1. Si6Ti2W (C222, #21): r2SCAN meta-GGA real dielectric function ε1(633 nm) 14, ε2 at 633 nm 14
2. HfIrPt2 (P4/mmm): r2SCAN meta-GGA real dielectric function ε1(633 nm) 10, ε2 at 633 nm 23
3. Nb4GaSb2 (I4/mcm): r2SCAN meta-GGA real dielectric function ε1(633 nm) 5.9, ε2 at 633 nm 24
4. Ag2Br4Na (Imma, #74): r2SCAN+rVV10 real dielectric function ε1(633 nm) 1.6, ε2 at 633 nm 0.61